Formula; Space group; Functional; Result
MoAu4; I4/mmm; PBEsol+D3(BJ)-ATM; conventional cell volume (Z = 2) 161.5 Å³
CaTiAs2O8; C2/m; HSE06; conventional cell volume (24 atoms) 320.0 Å³
orthorhombic Rh₃In; Pmmn, orthorhombic; PET-MAD-S 1.6 (machine-learned potential); "conventional cell volume 120.3 Å³; number of atoms in the cell 8"
tetragonal Cs₅AgO₂Te; P4/mmm, tetragonal; GAM; "conventional cell volume 385.5 Å³; number of atoms in the cell 9"
tetragonal Ta₄VCr₅; P4/mmm, tetragonal; GGA-PBEsol; "conventional cell volume 139.1 Å³; number of formula units Z 1"
trigonal GeGa₃SbS₇; P3m1, trigonal; LDA; "conventional cell volume 225.4 Å³; number of atoms in the cell 12"
cubic CsSnBr₃; -; GGA-PBEsol; "conventional cell volume 190.1 Å³; number of atoms in the cell 5; volume per atom 38.01 Å³"
monoclinic KCe(CO₃)₂; C2/c, monoclinic; r2SCAN+U; "conventional cell volume 566.8 Å³; number of atoms in the cell 40"
orthorhombic Pb₃HfSn₂O₉; Cmmm, orthorhombic; GGA-PBE; "conventional cell volume 426.4 Å³; number of atoms in the cell 30; volume per atom 14.21 Å³"
Ca2Pt2Hg; Immm; GGA-PBEsol; conventional cell volume (Z = 2) 217.5 Å³
Au2Ag2In3Sn5; Fmm2; GGA-PBEsol; conventional cell volume (Z = 4) 1163 Å³
CdZn2HgS3Se; P1; GGA-PBEsol; "conventional cell volume 365.3 Å³; number of formula units Z 2"
cubic MoPt₃; Pm3̄m, cubic; SevenNet-l3i5 (machine-learned potential); conventional cell volume (Z = 1) 62.97 Å³
rhombohedral Sr₂La₂CoW₂O₁₂; R3̄m, rhombohedral; r2SCAN+U; "conventional cell volume (hexagonal axes) 724.5 Å³; number of formula units Z 3; volume per atom 12.71 Å³"
orthorhombic Cs₂CrO₄; Pnma, orthorhombic; r2SCAN+U; conventional cell volume (28 atoms) 597.0 Å³
monoclinic Ba₂ThPoO₆; P2₁/c, monoclinic; r²SCAN; "conventional cell volume 352.6 Å³; number of atoms in the cell 20"
tetragonal BaTiSe₂S; P4/mmm, tetragonal; r2SCAN+rVV10; "conventional cell volume 121.9 Å³; number of atoms in the cell 5"
beta-TeO₃; -; r²SCAN; "conventional cell volume (hexagonal axes) 275.6 Å³; number of atoms in the cell 24; volume per atom 11.48 Å³"
triclinic Al₅InGa₂P₆As₂; P1, triclinic; PET-OMat-S (machine-learned potential); conventional cell volume (16 atoms) 354.5 Å³
tetragonal SrEu₄Mg; P4/mmm, tetragonal; HISS; conventional cell volume (6 atoms) 287.1 Å³
orthorhombic Li₂PuO₄; Pnma, orthorhombic; r2SCAN+U; "conventional cell volume (Z = 4) 318.6 Å³; volume per atom 11.38 Å³"
orthorhombic Pb₂Al₂Si₂O₉; Pbcn, orthorhombic; r²SCAN; "conventional cell volume 722.4 Å³; number of atoms in the cell 60"
orthorhombic LaY₂TaO₇; Cmcm, orthorhombic; r²SCAN; "conventional cell volume 602.5 Å³; number of formula units Z 4"
cubic HfTaTc₂; Fm3̄m, cubic; r²SCAN; "conventional cell volume 263.7 Å³; number of formula units Z 4"